Task: estimate the DFT (r2SCAN) result for Rh5 Zn3 (space group Cmmm).
Answer: cell volume (16 atoms) 216.8 Å³

Task: estimate the AM05 result for rock-salt CrN (space group Fm-3m) (remark: not the ground state; doubtful).
Answer: cell volume (Z = 4) 65.76 Å³

Task: estimate the SevenNet-0 (machine-learned potential) result for ScTaO$_{4}$ (scandium tantalate) (space group P2$_{1}$/c).
Answer: cell volume 288.5 Å³, number of atoms in the cell 24 and volume per atom 12.02 Å³

Task: estimate the r2SCAN+U result for Ni2 O7 Sr1 Ti2 (space group Fmm2).
Answer: cell volume 529.0 Å³, number of formula units Z 4 and volume per atom 11.02 Å³